- TiPt3Cu2 (Cmmm, no. 65): r2SCAN electron occupation of the 3d subshell per titanium atom 2.8, occupied Ti 3d band center relative to the Fermi level -3.13 eV, electron occupation of the 5d subshell per platinum atom 9.0, occupied Pt 5d band center relative to the Fermi level -3.75 eV, electron occupation of the 3d subshell per copper atom 9.7, occupied Cu 3d band center relative to the Fermi level -2.69 eV
- K2BaCr2O8 (R-3m, no. 166): r2SCAN electron occupation of the 3p subshell per potassium atom 6.0, barycentre of the filled part of the K 3p band referenced to the valence band edge Ev -10.82 eV, electron occupation of the 5p subshell per barium atom 5.9, barycentre of the filled part of the Ba 5p band referenced to the valence band edge Ev -9.90 eV, electron occupation of the 3d subshell per chromium atom 3.9, barycentre of the filled part of the Cr 3d band referenced to the valence band edge Ev -3.34 eV
- Sr2Pd4Sb3As (P-4m2, no. 115): r2SCAN electron occupation of the 4s subshell per arsenic atom 1.8, occupied As 4s band center relative to the Fermi level -10.87 eV, electron occupation of the 4p subshell per arsenic atom 3.7, occupied As 4p band center relative to the Fermi level -3.36 eV
- Ni6Pt2Sb (P-1, no. 2): r2SCAN electron occupation of the 3d subshell per nickel atom 8.9, occupied Ni 3d band center relative to the Fermi level -1.95 eV, electron occupation of the 5d subshell per platinum atom 9.0, occupied Pt 5d band center relative to the Fermi level -3.94 eV, electron occupation of the 5s subshell per antimony atom 1.6, occupied Sb 5s band center relative to the Fermi level -11.24 eV